Crystal & Symmetry & Functional & Unit cell volume [Å³] & Number of formula units Z & Volume per atom [Å³] \\
\hline
Rb2CdTcBr6 & Fm-3m & r2SCAN & 1336 & 4 & 33.40 \\